LaNiSb (space group F-43m, no. 216) was studied in DFT-PBEsol, where its lowest Γ-point phonon frequency excluding acoustic modes (imaginary reported as negative) equals 124.5 cm^-1, its directionally averaged linear coefficient of thermal expansion (CTE) at 300 K equals 12.93 ×10⁻⁶ K⁻¹, its Gruneisen gamma at 300 K equals 1.989, its C_p(300 K) equals 74.31 J/(mol K), its S_298.15 equals 120.00 J/(mol K) and its refractive index difference n_e − n_o equals 0.000.
Li5NbO5 (space group C2/c) was studied in DFT-r2SCAN, where its vibrational entropy S_vib at T = 50 K equals 6 J/(mol K), its vibrational entropy S_vib at T = 100 K equals 30 J/(mol K), its vibrational entropy S_vib at T = 200 K equals 101 J/(mol K), its vibrational entropy S_vib at T = 298 K equals 172 J/(mol K), its vibrational entropy S_vib at T = 600 K equals 332 J/(mol K) and its vibrational entropy S_vib at T = 1000 K equals 465 J/(mol K).
Within DFT-r2SCAN, lithium ytterbium sulfide (LiYbS2) (space group R-3m, no. 166) is found to have a ΔE_hull of 36 meV/atom, a cohesion energy of 4.27 eV/atom, a density of states at the Fermi level of 0.44 per eV per atom, a bare Sommerfeld coefficient of 4.12 mJ/(mol K²), a density of 5.15 g cm⁻³ and a ΔH_f (incl. SOC) of -1.916 eV/atom.
AlGaRh2 (space group Fm-3m, no. 225) (superlattice period 1 + 1) was studied in PBEsol+DMFT, where its electronic specific-heat coefficient γ equals 3.004 mJ/(mol K²).
Within r²SCAN+rVV10, Pd3Se4V (space group P-43m, no. 215) is found to have a ΔE_hull of 149 meV/atom, a cohesion energy of 4.06 eV/atom, a density of states at the Fermi level of 0.96 per eV per atom, a bare Sommerfeld coefficient of 18.00 mJ/(mol K²) and a density of 5.90 g cm⁻³.
Within PBEsol+DMFT, D022 niobium trialuminide (NbAl3) (sheared by +0.75% between the [100] and [001] axes) is found to have an electronic specific-heat coefficient γ of 1.560 mJ/(mol K²).
Ru5SiTa2 (space group Pbam, no. 55) was studied in DFT-r2SCAN, where its ΔE_hull equals 0.0 meV/atom, its cohesion energy equals 7.01 eV/atom, its density of states at the Fermi level equals 0.51 per eV per atom, its bare Sommerfeld coefficient equals 9.68 mJ/(mol K²), its density equals 13.02 g cm⁻³ and its ΔH_f (incl. SOC) equals -0.508 eV/atom.
Within DFT-r2SCAN, AuCdCe (space group P-62m, no. 189) is found to have a cohesion energy of 3.49 eV/atom, a density of states at the Fermi level of 0.85 per eV per atom, a bare Sommerfeld coefficient of 6.00 mJ/(mol K²), a density of 10.13 g cm⁻³ and a ΔH_f (incl. SOC) of -0.646 eV/atom.
Within DFT-r2SCAN, AsCTa2 (space group P63/mmc, no. 194) is found to have a ΔE_hull of 0.0 meV/atom, a cohesion energy of 7.27 eV/atom, a density of states at the Fermi level of 0.28 per eV per atom, a bare Sommerfeld coefficient of 2.68 mJ/(mol K²), a density of 13.12 g cm⁻³ and a ΔH_f (incl. SOC) of -0.661 eV/atom.
AuBa6NiPd2 (space group R3, no. 146) was studied in DFT-r2SCAN, where its ΔE_hull equals 95 meV/atom, its cohesion energy equals 3.19 eV/atom, its density of states at the Fermi level equals 0.65 per eV per atom, its bare Sommerfeld coefficient equals 15.3 mJ/(mol K²), its density equals 5.34 g cm⁻³ and its ΔH_f (incl. SOC) equals -0.340 eV/atom.
Within DFT-r2SCAN, FeCoRh2 (space group P4/mmm) is found to have a ΔE_hull of 14 meV/atom, a cohesion energy of 5.19 eV/atom, a density of states at the Fermi level of 0.57 per eV per atom, a bare Sommerfeld coefficient of 5.36 mJ/(mol K²) and a density of 10.1 g cm⁻³.
Within DFT-r2SCAN, V7W6 (space group R-3m, no. 166) is found to have a ΔE_hull of 98 meV/atom, a cohesion energy of 6.17 eV/atom, a density of states at the Fermi level of 0.68 per eV per atom, a bare Sommerfeld coefficient of 20.9 mJ/(mol K²), a density of 12.86 g cm⁻³ and a ΔH_f (incl. SOC) of 0.029 eV/atom.
Within PET-OMAD-S (machine-learned potential), vanadium digermanide (VGe2) (space group I4/mmm, no. 139) is found to have a lowest Γ-point phonon frequency excluding acoustic modes (imaginary reported as negative) of 170.2 cm^-1, a directionally averaged linear coefficient of thermal expansion (CTE) at 300 K of 12.11 ×10⁻⁶ K⁻¹, a linear thermal expansivity normal to the c-axis at 300 K of 11.00 ×10⁻⁶ K⁻¹, a c-axis coefficient of thermal expansion (CTE) at 300 K of 14.32 ×10⁻⁶ K⁻¹, a Gruneisen gamma at 300 K of 1.874 and a C_p(300 K) of 70.92 J/(mol K).
Within DFT-r2SCAN, Ge3Ni4SiY2 (space group P-4m2, no. 115) is found to have a ΔE_hull of 7 meV/atom, a cohesion energy of 5.07 eV/atom, a density of states at the Fermi level of 0.52 per eV per atom, a bare Sommerfeld coefficient of 12.2 mJ/(mol K²) and a density of 7.08 g cm⁻³.
Within DFT-r2SCAN, KLaP2S6 (space group P21/c, no. 14) is found to have a vibrational entropy S_vib at T = 50 K of 34 J/(mol K), a vibrational entropy S_vib at T = 100 K of 100 J/(mol K), a vibrational entropy S_vib at T = 200 K of 212 J/(mol K), a vibrational entropy S_vib at T = 298 K of 293 J/(mol K), a vibrational entropy S_vib at T = 600 K of 453 J/(mol K) and a vibrational entropy S_vib at T = 1000 K of 577 J/(mol K).
Within PBEsol+DMFT, the (1 0 1) surface plane of La3N6V2 (space group I4/mmm, no. 139) (7.6 Å thick) is found to have an electronic specific-heat coefficient γ of 7.00 mJ/(mol K²).
CsFe2S3 (space group Cmcm) was studied in r²SCAN+rVV10, where its vibrational entropy S_vib at T = 50 K equals 30.0 J/(mol K), its vibrational entropy S_vib at T = 100 K equals 75.0 J/(mol K), its vibrational entropy S_vib at T = 200 K equals 147.0 J/(mol K), its vibrational entropy S_vib at T = 298 K equals 198.6 J/(mol K), its vibrational entropy S_vib at T = 600 K equals 297.6 J/(mol K) and its vibrational entropy S_vib at T = 1000 K equals 372.6 J/(mol K).
Within PBEsol+DMFT, manganese tetraboride (MnB4) (space group Pnnm, no. 58) is found to have an electronic specific-heat coefficient γ of 9.065 mJ/(mol K²).
Ba2Zn4GeSi3 (space group P-4m2) was studied in DFT-r2SCAN, where its ΔE_hull equals 38 meV/atom, its cohesion energy equals 3.12 eV/atom, its density of states at the Fermi level equals 0.26 per eV per atom, its bare Sommerfeld coefficient equals 6.1 mJ/(mol K²) and its density equals 5.53 g cm⁻³.
Within r²SCAN, harmonic, at constant volume, Ge2NaPt4 (space group P42/mnm, no. 136) is found to have a harmonic heat capacity at 298 K by r2SCAN of 167.3 J/(mol K).
amorphous lanthanum tantalum aluminum oxide (Ta/(La+Ta+Al) = 0.31, Al/(La+Ta+Al) = 0.25) was studied in r²SCAN+rVV10 (remark: a learned potential made the glass), where its S_vib(300 K) equals 2.54 k_B per atom and its ZPE equals 67.6 meV/atom.
FeSn with Ag on 6 of 12 Fe sites and Zn on 1 of 12 Sn sites was studied in DFT-r2SCAN (remark: it fails the test of stability), where its (V_compound − V_elements)/V_elements equals -0.358 %, its enthalpy of formation from the elements equals 0.0791 eV/atom and its energy relative to competing phases equals 0.085 eV/atom.
vanadium antimonide (VSb) (space group Cmcm, no. 63) was studied in r²SCAN, harmonic, where its ω_upper/ω_lower of the lowest phonon gap (r2SCAN, 1 if none) equals 1.06, its r2SCAN ZPE equals 31.3 meV/atom and its S_vib(298 K, r2SCAN) equals 66.0 J/(mol K).
Within PBEsol+DMFT, RhTa (space group P4/nmm, no. 129) is found to have an electronic specific-heat coefficient γ of 4.254 mJ/(mol K²).
Within DFT-r2SCAN, BiO8Sc2W (space group Cmmm, no. 65) is found to have a ΔE_hull of 81 meV/atom, a cohesion energy of 6.04 eV/atom, a density of states at the Fermi level of 0.14 per eV per atom, a bare Sommerfeld coefficient of 3.8 mJ/(mol K²), a density of 6.75 g cm⁻³ and a ΔH_f (incl. SOC) of -2.576 eV/atom.
Within DFT-r2SCAN, Al13La4 (space group C2/m, no. 12) is found to have a ΔE_hull of 90 meV/atom, a cohesion energy of 4.04 eV/atom, a density of states at the Fermi level of 0.30 per eV per atom, a bare Sommerfeld coefficient of 11.9 mJ/(mol K²) and a density of 3.98 g cm⁻³.
Within DFT-r2SCAN, C2InSnV4 (space group P-6m2, no. 187) is found to have a ΔE_hull of 31 meV/atom, a cohesion energy of 5.35 eV/atom, a density of states at the Fermi level of 0.67 per eV per atom, a bare Sommerfeld coefficient of 12.56 mJ/(mol K²), a density of 7.18 g cm⁻³ and a ΔH_f (incl. SOC) of -0.404 eV/atom.
Cu4Sc3Si4 (space group Immm, no. 71) was studied in DFT-r2SCAN, where its ΔE_hull equals 0.0 meV/atom, its cohesion energy equals 4.86 eV/atom, its density of states at the Fermi level equals 0.20 per eV per atom, its bare Sommerfeld coefficient equals 5.2 mJ/(mol K²) and its density equals 5.08 g cm⁻³.
Au4Nb5Pd (space group P4/mmm, no. 123) was studied in DFT-r2SCAN, where its ΔE_hull equals 68 meV/atom, its cohesion energy equals 5.16 eV/atom, its density of states at the Fermi level equals 0.73 per eV per atom, its bare Sommerfeld coefficient equals 17.2 mJ/(mol K²), its density equals 13.19 g cm⁻³ and its ΔH_f (incl. SOC) equals -0.201 eV/atom.
Within r²SCAN+rVV10, BaBi2Cu (space group Cmcm, no. 63) is found to have a ΔE_hull of 73 meV/atom, a cohesion energy of 3.40 eV/atom, a density of states at the Fermi level of 0.34 per eV per atom, a bare Sommerfeld coefficient of 3.20 mJ/(mol K²), a density of 8.60 g cm⁻³ and a ΔH_f (incl. SOC) of -0.530 eV/atom.
Within DFT-PBEsol, CaAl2La (space group Fm-3m) is found to have a lowest Γ-point phonon frequency excluding acoustic modes (imaginary reported as negative) of 161.6 cm^-1, a directionally averaged linear coefficient of thermal expansion (CTE) at 300 K of 13.94 ×10⁻⁶ K⁻¹, a Gruneisen gamma at 300 K of 1.266, a C_p(300 K) of 98.08 J/(mol K) and a S_298.15 of 144.96 J/(mol K).
Within r²SCAN, harmonic, AgScSn (space group P-62m, no. 189) is found to have an ω_upper/ω_lower of the lowest phonon gap (r2SCAN, 1 if none) of 1, a r2SCAN ZPE of 24.5 meV/atom and a S_vib(298 K, r2SCAN) of 117.9 J/(mol K).